With DFT (r2SCAN), we obtain for CaHfSb (P4/nmm) a volume of the conventional unit cell (Z = 2) of 157.0 Å³.